{"compound": "K2Ag2ThS4", "space_group": "C2/m", "system": "+1.6% uniaxial strain along [100]", "method": "SevenNet-0 (machine-learned potential)", "remark": "without LO-TO splitting", "highest zone-center phonon frequency [cm⁻¹]": 268}